Calculated properties

[r²SCAN] ZrScO3 (R32): net magnetic moment = 0.00 μB/formula unit
[r²SCAN] V5C3H2 (C2/m): net magnetic moment = 0.00 μB/formula unit
[PBEsol] Ni4Pt4Mn (I4/mmm): net magnetic moment = 6.53 μB/formula unit
[r²SCAN] diiridium trioxide (Ir2O3) (Pm): net magnetic moment = 0.00 μB/formula unit
[r2SCAN+rVV10] monoclinic dipotassium hexabromorhenate: net magnetic moment = 0.00 μB/formula unit
[PBEsol] Ni2PdPtFe2 (P4/mmm) (remark: another spin order may be lower): net magnetic moment = 7.40 μB/formula unit
[r2SCAN+U] ferric sulphate (Fe2(SO4)3) (P2_1/c): net magnetic moment = 0.00 μB/formula unit
[PBE0] B2 calcium monotelluride: net magnetic moment = 0.00 μB/formula unit
[r²SCAN] IrAuO4 (P2/m) (remark: the magnetic order is undecided): net magnetic moment = 0.00 μB/formula unit
[r²SCAN] SnRuCoMn (Pmmm) (remark: another spin order may be lower): net magnetic moment = 4.59 μB/formula unit
[r²SCAN] Cu2S (P43212): net magnetic moment = 0.00 μB/formula unit
[r²SCAN] FeLi5N3 (C2/m): net magnetic moment = 0.00 μB/formula unit
[r²SCAN] InTcHf2 (P4/mmm): net magnetic moment = 0.00 μB/formula unit
[HSE06] FeZnLuO4 (P2_1/m): net magnetic moment = 0.00 μB/formula unit
[r²SCAN] Zr13Tc2 (I4/m): net magnetic moment = 0.00 μB/formula unit
[r²SCAN] Na3AuN4 (P-3m1) (remark: the magnetic order is undecided): net magnetic moment = 0.67 μB/formula unit
[r²SCAN] Cu4ThY2 (Immm): net magnetic moment = 0.00 μB/formula unit
[r²SCAN] Sr2LuTaO6 (C2/m): net magnetic moment = 0.00 μB/formula unit
[r²SCAN] La3H2S2 (R-3m): net magnetic moment = 0.00 μB/formula unit
[r²SCAN] Fe2Li2F7 (Imm2) (remark: another spin order may be lower): net magnetic moment = 0.53 μB/formula unit
[LDA] LaEuO3 (P3m1): net magnetic moment = 6.0 μB/formula unit
[r2SCAN+D4] alpha-germanium(II) telluride (R3m): net magnetic moment = 0.00 μB/formula unit
[r²SCAN] C1b NiMnSb: net magnetic moment = 4.05 μB/formula unit
[r2SCAN+U+rVV10] TlCu2OsCl8 (P-1): net magnetic moment = 0.00 μB/formula unit